Computed values

Compound & Symmetry & Theory & Remark & Electron effective mass [electron masses] \\
\hline
Ba$_{3}$Se$_{2}$Sr$_{3}$Te$_{4}$ & C2, No. 5 & r2SCAN+D3(BJ) & doubtful & 0.39 \\
CdCl$_{6}$KRbSn & R3, No. 146 & DFT (PBEsol) & - & 0.41 \\
Cu$_{4}$GeS$_{3}$Se$_{5}$SiZn$_{2}$ & P1, No. 1 & DFT (PBEsol) & - & 0.10 \\
C$_{7}$H$_{8}$Te & P2$_{1}$, No. 4 & rVV10 & doubtful & 2.58 \\